Simulation summary

defect chalcopyrite zinc thiogallate, interstitial hydrogen atom, under the most favorable growth conditions for the defect by r2SCAN with HSE06 band edges → formation energy with Fermi level at valence band top (charge +1) -0.46 eV, formation energy with Fermi level at valence band top (charge -1) 4.64 eV